InBNAs [R3m] was studied in PET-OMAD-S (machine-learned potential), where its third-law entropy at 298.15 K equals 80.80 J/(mol K).